Task: estimate the HSE06 result for KBeCl3 in R32.
Answer: formation energy from the elements -1.8 eV per atom

Task: estimate the r2SCAN+rVV10 result for VRbF6 in R-3.
Answer: formation energy from the elements -3.1 eV per atom

Task: estimate the optB86b-vdW result for PdCl in Cmcm.
Answer: formation energy from the elements -0.2 eV per atom

Q: What does r2SCAN+U give for Co2OF3 in Imma?
A: The formation energy from the elements is -2.0 eV per atom.

Q: What does r2SCAN give for V3GeC in Cmcm?
A: The formation energy from the elements is -0.5 eV per atom.

Q: What does PBE give for pyrite-type MgTe2?
A: The formation energy from the elements is -0.6 eV per atom.

Task: estimate the r2SCAN result for RhPb2 in I4/mmm.
Answer: formation energy from the elements 0.0 eV per atom

Q: What does PET-MAD-S 1.6 (machine-learned potential) give for Ta2V3CN4 in Cm?
A: The formation energy from the elements is -1.2 eV per atom.